First-principles data

When Cs2LuScTe4 (R-3m, no. 166) is calculated with GGA-PBEsol, the stiffness matrix element C33 is 62.53 GPa, the stiffness matrix element C44 is 21.59 GPa, the Poisson's ratio (Voigt–Reuss–Hill average) is 0.253, the isotropic aggregate VP is 3.102 km/s, the vt (polycrystal) is 1.784 km/s and the Debye temperature ΘD from the average sound velocity is 179.4 K.
When barium magnesium tetrafluoride (Cmc21, no. 36) is calculated with GGA-PBE, the stiffness matrix element C33 is 92.2 GPa, the stiffness matrix element C44 is 18.8 GPa and the stiffness matrix element C66 is 28.2 GPa.
When boron nitride (F-43m, no. 216) is calculated with vdW-DF-cx, the stiffness matrix element C33 is 776 GPa, the stiffness matrix element C44 is 447 GPa and the stiffness matrix element C66 is 447 GPa. Experiment gives BN (F-43m) a C44 of 480 GPa (cubic).
We ran GGA-PBEsol on Ca4Zn3In (I4/mmm, no. 139) and found that its stiffness matrix element C33 is 56.24 GPa, its stiffness matrix element C44 is 35.23 GPa, its Poisson's ratio (Voigt–Reuss–Hill average) is 0.239, its isotropic aggregate VP is 4.173 km/s, its vt (polycrystal) is 2.445 km/s and its Debye temperature ΘD from the average sound velocity is 277.4 K.